Calculated properties

DFT (r2SCAN) gives quadruple perovskite SrCu3Fe4O12 in Im-3 a cell volume V of 386.0 Å³ and a number of atoms in the cell of 40.
DFT (PBEsol) predicts that chalcopyrite beryllium silicon nitride has a cell volume V of 134.7 Å³ and a number of atoms in the cell of 16.